- Cu3PSe4 in Pmn21: PET-OMAD-S (machine-learned potential) unit cell volume 318.8 Å³, number of formula units Z 2
- monoclinic Al4TiO8 (aluminum titanium oxide) in C2/m: SevenNet-0 (machine-learned potential) unit cell volume 272.7 Å³, number of atoms in the cell 26
- ICl3 in P-1: rev-vdW-DF2 conventional cell volume (8 atoms) 238.2 Å³, volume per atom 29.77 Å³
- tetragonal Pb2ZrTiO6 (lead zirconium titanium oxide) in P4mm: GGA-PBEsol unit cell volume (10 atoms) 135.0 Å³